DFT results

## (211) L12 GeNi₃ surface (Pm3̄m, no. 221)
DFT (r2SCAN) results
surface energy per unit area: 2.12 J m-2

## (101) CaSiSr surface (Pnma, no. 62), SrSi-terminated, with Sr beneath
DFT (r2SCAN) results
surface energy per unit area: 0.77 J m-2

## (111) Ba₃MgO₉PbU surface (P4/nmm, no. 129)
DFT (r2SCAN) results
remark: may be polar
surface energy per unit area: 1.03 J m-2

## (110) Ag₂BaMg₁₀ surface (Fmmm, no. 69)
DFT (r2SCAN) results
surface energy per unit area: 0.77 J m-2

## (101) Rb₂Te₃ surface (Pnma, no. 62)
r²SCAN+rVV10 results
surface energy per unit area: 0.25 J m-2

## MgCd3Zn2S6 (P31m), (10-10) surface, 6.0 Å film
vdW-DF-cx results
remark: doubtful: it includes the strain energy of another functional's geometry
surface energy per unit area: 0.57 J m-2

## (110) Mo₇Ta surface (Immm, no. 71)
DFT (r2SCAN) results
surface energy per unit area: 3.17 J m-2

## (001) Cr₄Ni surface (Fmmm, no. 69), 9.9 Å film
MEAM (force field) results
surface energy per unit area: 2.34 J m-2

## (102) Be₂InN₄P surface (I4̄2m, no. 121)
r²SCAN+rVV10 results
surface energy per unit area: 2.22 J m-2

## (110) tetragonal cupric chromite surface (I4₁/amd, no. 141), terminated by half a layer of Cu, with 2 O beneath
DFT (r2SCAN) results
surface energy per unit area: 1.48 J m-2

## (211) full-Heusler GeRu₂V surface
DFT (r2SCAN) results
surface energy per unit area: 2.15 J m-2

## (0001) Nb₄S₈Y surface (P6₃/mmc, no. 194)
DFT (r2SCAN) results
surface energy per unit area: 0.81 J m-2

## (201̄) OsTa₅ surface (C2/m, no. 12)
DFT (r2SCAN) results
surface energy per unit area: 2.79 J m-2

## LiPdAl2 (Fm-3m), (110) surface
DFT (r2SCAN) results
surface energy per unit area: 1.17 J m-2

## (100) praseodymium(III) hydride surface (C2/m, no. 12)
DFT (PBEsol) results
surface energy per unit area: 0.91 J m-2

## (101̄4) BiLa₂Te surface (R3̄m, no. 166)
r²SCAN+rVV10 results
surface energy per unit area: 0.63 J m-2

## (101) OSc₃Sn surface (P4/mbm, no. 127), 12.7 Å film
r²SCAN+rVV10 results
surface energy per unit area: 1.42 J m-2

## (101̄2) GaGdZn surface (P6₃/mmc, no. 194)
DFT (r2SCAN) results
surface energy per unit area: 1.16 J m-2

## (010) paracostibite cobalt sulfoantimonide surface, Sb-terminated, with Co beneath
DFT (r2SCAN) results
surface energy per unit area: 0.90 J m-2

## (112̄0) BSi₂Ti₆ surface (P6̄2m, no. 189)
DFT (r2SCAN) results
surface energy per unit area: 2.40 J m-2

## HfTiWGa4 (I-4m2), (101) surface
DFT (r2SCAN) results
surface energy per unit area: 1.57 J m-2

## (112̄0) Cl₆LiPbRb surface (P312, no. 149), 9.9 Å film
PET-MAD-S 1.6 (machine-learned potential) results
surface energy per unit area: 0.24 J m-2

## (211) Ca₅PtSi₂ surface (I4/mcm, no. 140)
DFT (PBEsol) results
surface energy per unit area: 0.73 J m-2

## (101̄1) CaCu₆La₂ surface (P6/mmm, no. 191)
DFT (r2SCAN) results
surface energy per unit area: 1.06 J m-2

## (101̄0) As₄Ga₄Si surface (P31m, no. 157)
DFT (r2SCAN) results
surface energy per unit area: 0.68 J m-2

## (001) Au₆BiSn₂ surface (C2/c, no. 15), 14.0 Å film
vdW-DF2 results
remark: doubtful: it includes the strain energy of another functional's geometry
surface energy per unit area: 0.22 J m-2

## (010) Ag₂PdPtS₄ surface (Cmmm, no. 65)
DFT (r2SCAN) results
remark: may be polar
surface energy per unit area: 0.63 J m-2

## (100) cobalt(III) oxide hydroxide surface (Pnma, no. 62), no spin
r²SCAN+rVV10 results
surface energy per unit area: 0.79 J m-2

## (121) As₂Ga₄O₉ surface (Pmna, no. 53)
DFT (r2SCAN) results
surface energy per unit area: 0.88 J m-2

## (411) AlPt₈ surface (I4/mmm, no. 139)
DFT (r2SCAN) results
surface energy per unit area: 1.86 J m-2

## (310) Nb₉O surface (Im3̄m, no. 229)
DFT (r2SCAN) results
surface energy per unit area: 2.37 J m-2

## (001) D022 Ga₃Ta surface
DFT (LDA) results
surface energy per unit area: 1.54 J m-2